Calculated properties

## monoclinic K1 Mn1 O2 (C2/m)
harmonic phonons (r2SCAN+U+rVV10, with PBE+U's Born charges) results
r2SCAN+U top-to-bottom frequency ratio of the first phonon gap (1 if gapless): 1.02
phonon zero-point energy E_ZP from r2SCAN with a Hubbard U correction: 58.1 meV/atom
vibrational contribution to the entropy at T = 298 K from r2SCAN with a Hubbard U correction: 86.8 J/(mol K)
phonon heat capacity at 298 K in the harmonic approximation (r2SCAN+U): 80.8 J/(mol K)

## rhombohedral Ge3 Mn2 O8 (R-3m)
harmonic phonons (r2SCAN+U+rVV10, with PBEsol+U's Born charges) results
r2SCAN+U top-to-bottom frequency ratio of the first phonon gap (1 if gapless): 1.01
phonon zero-point energy E_ZP from r2SCAN with a Hubbard U correction: 74.6 meV/atom
vibrational contribution to the entropy at T = 298 K from r2SCAN with a Hubbard U correction: 205 J/(mol K)
phonon heat capacity at 298 K in the harmonic approximation (r2SCAN+U): 235 J/(mol K)

## tetragonal Co3 Mn1 O4 (I4/mmm)
r2SCAN+U, harmonic results
r2SCAN+U top-to-bottom frequency ratio of the first phonon gap (1 if gapless): 1
phonon zero-point energy E_ZP from r2SCAN with a Hubbard U correction: 53.2 meV/atom
vibrational contribution to the entropy at T = 298 K from r2SCAN with a Hubbard U correction: 172.8 J/(mol K)

## monoclinic Li2 Ni1 O4 Ti1 (P2/c)
harmonic phonons (r2SCAN+U, with PBEsol+U's Born charges) results
r2SCAN+U top-to-bottom frequency ratio of the first phonon gap (1 if gapless): 1
phonon zero-point energy E_ZP from r2SCAN with a Hubbard U correction: 70.4 meV/atom
vibrational contribution to the entropy at T = 298 K from r2SCAN with a Hubbard U correction: 127.2 J/(mol K)
phonon heat capacity at 298 K in the harmonic approximation (r2SCAN+U): 149.6 J/(mol K)

## tetragonal Co1 F6 Li1 Zn1 (P42nm)
harmonic phonons (r2SCAN+U, with PBEsol+U's Born charges) results
r2SCAN+U top-to-bottom frequency ratio of the first phonon gap (1 if gapless): 1
phonon zero-point energy E_ZP from r2SCAN with a Hubbard U correction: 53.7 meV/atom
vibrational contribution to the entropy at T = 298 K from r2SCAN with a Hubbard U correction: 199.8 J/(mol K)
phonon heat capacity at 298 K in the harmonic approximation (r2SCAN+U): 187.2 J/(mol K)

## perovskite NaCoF3
harmonic phonons (r2SCAN+U, with PBEsol+U's Born charges) results
r2SCAN+U top-to-bottom frequency ratio of the first phonon gap (1 if gapless): 1.05
phonon zero-point energy E_ZP from r2SCAN with a Hubbard U correction: 45.6 meV/atom
vibrational contribution to the entropy at T = 298 K from r2SCAN with a Hubbard U correction: 126.5 J/(mol K)
phonon heat capacity at 298 K in the harmonic approximation (r2SCAN+U): 109.5 J/(mol K)

## ilmenite CoTiO3
harmonic phonons (r2SCAN+U, with PBEsol+U's Born charges) results
r2SCAN+U top-to-bottom frequency ratio of the first phonon gap (1 if gapless): 1
phonon zero-point energy E_ZP from r2SCAN with a Hubbard U correction: 68.5 meV/atom
vibrational contribution to the entropy at T = 298 K from r2SCAN with a Hubbard U correction: 86.0 J/(mol K)
phonon heat capacity at 298 K in the harmonic approximation (r2SCAN+U): 94.5 J/(mol K)
measured: standard entropy = 96.9 J/(mol K) (trigonal, 298 K), heat capacity = 108.1 J/(mol K) (300 K)

## Li2NiMnO4 (I-4m2)
r2SCAN+U, harmonic results
r2SCAN+U top-to-bottom frequency ratio of the first phonon gap (1 if gapless): 1
phonon zero-point energy E_ZP from r2SCAN with a Hubbard U correction: 67.9 meV/atom
vibrational contribution to the entropy at T = 298 K from r2SCAN with a Hubbard U correction: 129.6 J/(mol K)